Crystal, Symmetry, Method, Remark, Result
SrGePN₃, P2₁, r2SCAN meta-GGA, -, net magnetic moment 0.00 μB/formula unit
YIn₂AsSe₃, P3m1, HSE06+D3, -, net moment per formula unit 0.00 μB
CsB₃O₅, P2₁2₁2₁, r2SCAN meta-GGA, -, net moment 0.00 μB/formula unit
BaMn2BiAs, I4mm, v2-sregTM, not the ground state, total magnetic moment per formula unit 4.55 μB
Na2CoSnO4, C2/m, r²SCAN+rVV10, another spin order may be lower, total spin moment 3.00 μB per formula unit
MgBeSe₂, I4̄2d, r²SCAN+rVV10, -, net moment per formula unit 0.00 μB
Li3CuS2, P-4m2, r2SCAN meta-GGA, -, total magnetic moment 0.00 μB per formula unit
In₄S₃, P4₂/m, r2SCAN meta-GGA, -, net magnetic moment 0.00 μB/formula unit
NeCaF₂, Fm3̄m, r2SCAN meta-GGA, -, net magnetic moment 0.00 μB per formula unit
rhombohedral Mn₅Al₈, -, r2SCAN meta-GGA, -, magnetic moment 3.65 μB/formula unit
V₂SnC, R3̄m, r2SCAN meta-GGA, -, magnetic moment 0.00 μB/formula unit
Cs₂SnF₆, P3̄m1, r2SCAN meta-GGA, -, total magnetic moment per formula unit 0.00 μB
Co7Ga6Ge2, Fd-3m, DFT (PBE), another spin order may be lower, magnetic moment per formula unit 0.61 μB
FeCo₂Pd₃, Cm, DFT (PBEsol), another spin order may be lower, net moment 7.36 μB/formula unit
MoFeB, Fmmm, DFT-LDA, -, total spin moment 0.00 μB/formula unit
Sc₄ZrC₃SbHF, P6₃mc, r2SCAN meta-GGA, -, net magnetic moment 0.00 μB per formula unit
Fe2PbO4, Fd-3m, WC, not the ground state, total moment μ_tot 8.93 μB per formula unit
Pd₂Co₇Sn₃, P3m1, rSCAN, another spin order may be lower, magnetic moment per formula unit 10.40 μB
YZrN₂, R3̄m, revTPSS, -, total magnetic moment 0.00 μB/formula unit
TaVS5, Pm, DFT (PBE), -, net magnetic moment 0.25 μB per formula unit
MnRu, Pm-3m, r2SCAN meta-GGA, -, magnetic moment 3.13 μB/formula unit
C₂₀H₁₈F₄N₂NiO₆, P1̄, r²SCAN+rVV10, -, net moment 2.00 μB/formula unit
PdNi4, I4/m, HSE06 hybrid DFT, doubtful: it relaxed to a cell whose proportions differ from the given one's by over 8%, net magnetic moment 3.66 μB/formula unit
SrCa₃S₄, Pm3̄m, r²SCAN+rVV10, -, total moment μ_tot 0.00 μB per formula unit